Q: What does SevenNet-l3i5+D3(BJ) (machine-learned potential) give for Xe (space group P63/mmc)?
A: The volume of the conventional unit cell is 124.8 Å³ and the number of atoms in the cell is 2.

Task: estimate the DFT-HSE06 result for Zn2AlNS2 (space group Cmc21).
Answer: conventional cell volume 390.1 Å³, number of atoms in the cell 24 and volume per atom 16.26 Å³

Q: What does DFT-PBE give for intermetallic LaZn$_2$ (space group P6/mmm)?
A: The cell volume is 68.70 Å³, the number of formula units Z is 1 and the volume per atom is 22.90 Å³.

Task: estimate the DFT-r2SCAN result for magnesium beryllium telluride (MgBe$_2$Te$_3$) (space group Cmc2$_1$).
Answer: unit cell volume 623.0 Å³ and number of atoms in the cell 24

Task: estimate the PBE0 result for Ca2ThF8 (space group I4/mmm).
Answer: conventional cell volume (22 atoms) 343.9 Å³

Q: What does DFT-HSE06 give for Ba4SbI5 (space group C2/m)?
A: The unit cell volume (20 atoms) is 1049 Å³.

Q: What does r2SCAN+rVV10 give for rubidium silver vanadium selenide (Rb$_2$AgVSe$_4$) (space group Fddd)?
A: The conventional cell volume is 1928 Å³ and the number of formula units Z is 8.

Task: estimate the DFT-r2SCAN result for La4TiN5 (space group I4).
Answer: conventional cell volume 335.4 Å³, number of atoms in the cell 20 and volume per atom 16.77 Å³

Task: estimate the revPBE result for alpha′-NaV$_2$O$_5$.
Answer: cell volume V (Z = 2) 220.2 Å³

Q: What does DFT-HSE06 give for Mg$_4$SeTe$_3$ (space group R3m)?
A: The unit cell volume (hexagonal axes, 24 atoms) is 760.9 Å³ and the volume per atom is 31.70 Å³.

Task: estimate the DFT-r2SCAN result for intermetallic CoBe$_7$ (space group Fm$\bar{3}$m).
Answer: volume of the conventional unit cell 262.7 Å³ and number of atoms in the cell 32

Q: What does r2SCAN+rVV10 give for magnesium iodide (MgI$_2$) (space group R$\bar{3}$m)?
A: The conventional cell volume (hexagonal axes, Z = 6) is 617.9 Å³.

Task: estimate the r2SCAN+rVV10 result for C5H5BClNO2 (space group P21/c).
Answer: unit-cell volume 637.8 Å³ and number of atoms in the cell 60

Task: estimate the PET-OMat-S (machine-learned potential) result for TaNbCP (space group P$\bar{6}$m2).
Answer: cell volume (Z = 1) 66.27 Å³ and volume per atom 16.57 Å³

Q: What does DFT-r2SCAN give for MgCu$_2$GeTe$_4$ (space group Amm2)?
A: The unit-cell volume is 458.6 Å³ and the number of formula units Z is 2.

Q: What does r2SCAN+rVV10 give for magnesium bismuth selenide (Mg$_5$Bi$_2$Se$_2$) (space group I$\bar{4}$2d)?
A: The cell volume V is 4084 Å³ and the number of formula units Z is 16.

Task: estimate the r2SCAN+rVV10 result for potassium scandium sulfide (KScS$_2$) (space group P6$_3$/mmc).
Answer: unit cell volume (8 atoms) 181.4 Å³

Task: estimate the DFT-PBEsol result for zirconium titanium oxide (Zr$_3$TiO$_8$) (space group I$\bar{4}$2m).
Answer: unit cell volume 262.2 Å³ and number of formula units Z 2

Q: What does BEEF-vdW give for intermetallic Sc$_3$In$_5$ (space group Cmmm)?
A: The cell volume V (16 atoms) is 373.0 Å³.

Q: What does DFT-r2SCAN give for MgHg$_3$STe$_3$ (space group Pmm2)?
A: The unit-cell volume is 256.6 Å³, the number of atoms in the cell is 8 and the volume per atom is 32.07 Å³.

Task: estimate the DFT-r2SCAN result for Ti2ZrZn (space group P4mm).
Answer: volume of the conventional unit cell (4 atoms) 71.52 Å³

Q: What does DFT-r2SCAN give for γ-TiAl (space group P4/mmm)?
A: The cell volume is 32.18 Å³, the number of atoms in the cell is 2 and the volume per atom is 16.09 Å³.

Task: estimate the PET-OMat-S (machine-learned potential) result for RuRh4Pt4 (space group I4/mmm).
Answer: unit cell volume (Z = 2) 264.5 Å³

Task: estimate the DFT-r2SCAN result for intermetallic Ni$_5$Rh$_2$Ga (space group P4/mmm).
Answer: unit cell volume (8 atoms) 94.64 Å³ and volume per atom 11.83 Å³

Q: What does DFT (LDA) give for VS2H (space group R3m)?
A: The cell volume V (hexagonal axes, Z = 3) is 148.7 Å³.

Q: What does DFT-PBE give for In$_3$AlSb$_2$P$_2$ (space group Amm2)?
A: The conventional cell volume is 473.3 Å³ and the number of formula units Z is 2.

Task: estimate the DFT-PBE result for LiAg3Cl4 (space group P-43m).
Answer: unit cell volume (8 atoms) 206.9 Å³

Task: estimate the r2SCAN+rVV10 result for intermetallic HfCoIn$_5$ (space group P4/mmm).
Answer: unit cell volume 142.8 Å³ and number of atoms in the cell 7

Task: estimate the r2SCAN+rVV10 result for Ga$_2$TeF$_4$ (space group P2$_1$/m).
Answer: unit cell volume 557.8 Å³ and number of formula units Z 4

Task: estimate the HSE06+D3(BJ) result for MoReS$_9$TeW$_3$ (space group Cm).
Answer: conventional cell volume (Z = 2) 523.9 Å³

Task: estimate the DFT-r2SCAN result for Li2SnSTe2 (space group P3m1).
Answer: conventional cell volume (6 atoms) 144.3 Å³

Q: What does MACE-MPA-0 (machine-learned potential) give for cobalt palladium silicide (CoPd$_3$Si$_4$) (space group Pm)?
A: The cell volume is 111.6 Å³, the number of formula units Z is 1 and the volume per atom is 13.95 Å³.